First-principles data

r²SCAN with HSE06 band edges predicts that F on O's site in Ba3SiO5 (space group I4/mcm) (site 4c at 0 0 0, in the growth that favours it most) (remark: further charges may be stable) has a formation energy at the VBM for charge state +1 of -3.27 eV.
r²SCAN with HSE06 band edges predicts that a F_S center in ordered CuBSe0.5S1.5 (space group C2, monoclinic) (Wyckoff position 4c at (0.25, 0.77, 0.31), growth conditions giving the defect its lowest formation energy) (remark: further charges may be stable) has a formation energy at the VBM for charge state +1 of 0.93 eV, a formation energy at the VBM for charge state 0 of 2.70 eV and a formation energy at the VBM for charge state -1 of 4.45 eV.